Compound	Space group	Functional	Remark	Result
IrNd6Br10	P-1	r2SCAN+rVV10	-	unit-cell volume (Z = 1) 572.0 Å³; volume per atom 33.65 Å³
Ag3Sc2	I4/mmm	HSE06	-	unit-cell volume 194.5 Å³; number of atoms in the cell 10
AuLiB2Si2	P-3m1	PET-OMat-S (machine-learned potential)	-	unit-cell volume (6 atoms) 80.73 Å³
AuAgSn2In2	P-6m2	PET-OMat-S (machine-learned potential)	-	unit-cell volume 145.9 Å³; number of atoms in the cell 6
CsPbCl3	Pnma	PET-OMAD-S+D3(BJ) (machine-learned potential)	-	unit-cell volume (Z = 4) 611.1 Å³
VHfTaN3	P-6	r2SCAN+SOC	-	unit-cell volume 65.79 Å³; number of formula units Z 1
Co2CuGe2	Pmma	r2SCAN	-	unit-cell volume (10 atoms) 125.9 Å³; volume per atom 12.59 Å³
HgZnSe2	P3m1	PBEsol	-	unit-cell volume (4 atoms) 102.3 Å³
ZnCsF3	P63/mmc	r2SCAN	-	unit-cell volume 179.5 Å³; number of atoms in the cell 10
SnGeSi4	Cm	SCAN	-	unit-cell volume (Z = 2) 270.5 Å³
Co2CrW	P4/mmm	r2SCAN	-	unit-cell volume 47.32 Å³; number of atoms in the cell 4
Zn3CaO4	P3m1	PBEsol	-	unit-cell volume (Z = 1) 104.7 Å³; volume per atom 13.09 Å³
Ta3Te2	I4/mmm	r2SCAN+D3(BJ)	-	unit-cell volume 221.3 Å³; number of formula units Z 2; volume per atom 22.13 Å³
Zr2SrBaO6	R3m	rigid-ion Morse (force field)	doubtful	unit-cell volume (hexagonal axes) 437.6 Å³; number of formula units Z 3; volume per atom 14.59 Å³
Co4P4Se3S	R3	SCAN	-	unit-cell volume (hexagonal axes) 505.5 Å³; number of formula units Z 3
GeSc2Se2Te2	Imm2	MACE-MPA-0 (machine-learned potential)	-	unit-cell volume 375.4 Å³; number of atoms in the cell 14; volume per atom 26.81 Å³
GaAl7Ca2O14	P1	PBE	-	unit-cell volume 310.3 Å³; number of atoms in the cell 24
kagome Sn2Fe3	-	PBEsol	-	unit-cell volume (hexagonal axes) 463.2 Å³; number of formula units Z 6
PdRuTi4	P4/mmm	r2SCAN	-	unit-cell volume (Z = 1) 93.21 Å³
Al3GaAs3Sb	R3m	GFN1-xTB (tight binding)	-	unit-cell volume (hexagonal axes) 556.2 Å³; number of formula units Z 3; volume per atom 23.17 Å³
VBa2O4	P21/c	r2SCAN	-	unit-cell volume (Z = 4) 483.8 Å³
AgCuGa2Se2Te2	C2	LDA	-	unit-cell volume 401.1 Å³; number of atoms in the cell 16
InAlP2	I-42d	LDA	-	unit-cell volume 355.7 Å³; number of formula units Z 4; volume per atom 22.23 Å³
Ga6PAs3Sb2	P3m1	MACE-MPA-0 (machine-learned potential)	-	unit-cell volume 243.9 Å³; number of formula units Z 1
RaPd2As	P4/nmm	r2SCAN	-	unit-cell volume (8 atoms) 203.3 Å³
ZnCd3	Pm-3m	AM05	-	unit-cell volume 76.73 Å³; number of formula units Z 1; volume per atom 19.18 Å³
WGdRa2O6	Cmc21	r2SCAN+U	-	unit-cell volume 1290 Å³; number of formula units Z 8
CdMgLi2N2	R3m	LDA	-	unit-cell volume (hexagonal axes) 197.4 Å³; number of formula units Z 3; volume per atom 10.97 Å³
In2Ba2P2O	I4/mmm	MACE-MPA-0 (machine-learned potential)	-	unit-cell volume (14 atoms) 363.6 Å³
PoCl	C2/m	r2SCAN+D3(BJ)-ATM	-	unit-cell volume (16 atoms) 499.9 Å³; volume per atom 31.24 Å³
TaLuO4	I41/amd	r2SCAN	-	unit-cell volume 337.4 Å³; number of atoms in the cell 24
rutile PdF2	-	HSE06	-	unit-cell volume 85.26 Å³; number of atoms in the cell 6